Cl1 Cu2 Hg1 I3 (Cm)
functional: r2SCAN+rVV10
calculated Eg^dir (with SOC): 0.50 eV